## YLuLa6O2 [Pmma], 2 + 2 superlattice
DFT-HSE06 results
DOS within ~0.4 eV of EF: 0.746 states/eV per atom

## CuO2SeSr2 [P4/mmm]
OFR2 results
DOS within ~0.4 eV of EF: 0.244 states/eV per atom

## Cr2Hf3In3 [Immm], spin polarisation off
vdW-DF-cx results
DOS within ~0.4 eV of EF: 1.098 states/eV per atom

## F6Fr2Hg [Fm-3m], neutral missing Fr atom, 36-atom supercell
DFT-HSE06 results
remark: doubtful: the average over energy may be far from the value at the Fermi level itself, and can even change the other way
DOS within ~0.4 eV of EF: 0.625 states/eV per atom

## Fe4HfZn [F-43m]
v2-sregTM results
DOS within ~0.4 eV of EF: 0.726 states/eV per atom
spin polarization near EF: -17.06 %
maximum local spin moment: 1.635 Bohr magnetons

## BaPt2Sb2 [C2/m]
r2SCAN+SOC results
DOS within ~0.4 eV of EF: 0.484 states/eV per atom

## AgLaMg [P31m]
DFT-r2SCAN results
DOS within ~0.4 eV of EF: 0.889 states/eV per atom

## Cr9Mo4 [R-3m]
DFT-HSE06 results
DOS within ~0.4 eV of EF: 0.675 states/eV per atom

## BaMg6Ag4 [P-6m2]
r2SCAN+D4 results
DOS within ~0.4 eV of EF: 0.516 states/eV per atom

## InScTe2 [P-6m2], (4,4) superlattice
optPBE-vdW results
DOS within ~0.4 eV of EF: 0.452 states/eV per atom

## HfTaO4 [I41md]
DFT (LDA) results
DOS within ~0.4 eV of EF: 0.470 states/eV per atom

## MgCo2P2 [I4/mmm], Fe substituting for Co, 1 in 10
r2SCAN+rVV10 results
DOS within ~0.4 eV of EF: 0.494 states/eV per atom

## N5RuZr5 [C2/m], [100] axis strained by +3%, remaining dimensions unchanged
DFT-r2SCAN results
DOS within ~0.4 eV of EF: 0.531 states/eV per atom
uniaxial stress (+ tensile, − compressive): 9.118 GPa

## YV4Fe8 [I4/mmm], Ta substituting for V, 1 in 8
r2SCAN-L results
remark: doubtful
DOS within ~0.4 eV of EF: 0.991 states/eV per atom
spin polarization near EF: -2.46 %
net spin magnetization integrated over the cell: 18.7 Bohr magnetons
maximum local spin moment: 1.817 Bohr magnetons

## ScTe4Y [C2/m]
mBEEF results
DOS within ~0.4 eV of EF: 0.337 states/eV per atom

## FeMn2Sn3 [Cmmm]
DFT-PBEsol results
DOS within ~0.4 eV of EF: 0.533 states/eV per atom
spin polarization near EF: -34.28 %
maximum local spin moment: 2.257 Bohr magnetons